crystal & space group & case & theory & remark & result \\
\hline
Ba3Sc2O5S & P4/mmm & - & r²SCAN & - & occupation n_3p per S atom 5.4; centre of gravity of the occupied S 3p states with respect to the top of the valence band -0.76 eV \\
Au$_4$In$_2$Si & P2$_1$/m & - & r²SCAN & - & interband part of Im ε(ω) at a photon energy of 0.5 eV 115; interband part of Im ε(ω) at a photon energy of 0.75 eV 75; interband part of Im ε(ω) at a photon energy of 1 eV 56; interband part of Im ε(ω) at a photon energy of 1.25 eV 43; interband part of Im ε(ω) at a photon energy of 1.5 eV 37; interband part of Im ε(ω) at a photon energy of 2 eV 20 \\
C8H10N2 & P21/c & - & r2SCAN+D3(BJ) & - & computed E$_g$ (direct) 6.576 eV \\
HfTa$_3$C$_4$ & I4/mmm & $\mathrm{Nb_{Ta}}$ (site 1 of 2), 1 out of 12 & PBEsol & - & density of states within about 0.4 eV of the Fermi energy 0.289 states/eV per atom \\
CsS4Ta2 & Pnnm, orthorhombic & - & r2SCAN+rVV10 & - & CIE 1976 lightness 58; colour parameter a* 2; yellowness (b*) -8; C* 8 \\
BaGa & Pnma & - & r²SCAN & - & average Ba Bader charge 1.05 e; average Ga Bader charge -1.05 e \\
Zr2Pd2AlBi & I-42d & electrons & HSE06+SOC & - & thermoelectric power at 600 K and a carrier density of 1e+18 cm⁻³ -583 μV K⁻¹; thermoelectric power at 600 K and a carrier density of 1e+19 cm⁻³ -411 μV K⁻¹; thermoelectric power at 600 K and a carrier density of 1e+20 cm⁻³ -228 μV K⁻¹; thermoelectric power at 600 K and a carrier density of 1e+21 cm⁻³ -81 μV K⁻¹ \\
Zr$_3$NiIn$_2$ & P$\bar{3}$m1 & - & PBEsol & - & enthalpy of formation -0.18 eV/atom \\
La$_2$YScO & P4/mmm & - & r2SCAN+rVV10 & - & enthalpy of formation -1.27 eV/atom \\
Ca$_4$Mg$_4$Ru$_3$H$_{22}$ & P$\bar{4}$3m & - & HSE06 & - & computed minimum vertical gap between the valence and conduction bands 3.89 eV; computed band gap including spin-orbit coupling 3.85 eV \\
La$_2$STeH$_2$ & P$\bar{3}$m1 & under uniaxial strain of +2% in the [1$\bar{1}$00] direction & PBEsol+D3(BJ) & doubtful & directionally averaged hole effective mass (harmonic mean) 0.627 m_0 \\
Pu$_2$BrF$_4$ & R$\bar{3}$m & - & r2SCAN+U & - & interband part of Im ε(ω) at a photon energy of 0.5 eV 0.00; interband part of Im ε(ω) at a photon energy of 0.75 eV 0.03; interband part of Im ε(ω) at a photon energy of 1 eV 0.20; interband part of Im ε(ω) at a photon energy of 1.25 eV 0.12; interband part of Im ε(ω) at a photon energy of 1.5 eV 0.07; interband part of Im ε(ω) at a photon energy of 2 eV 0.22 \\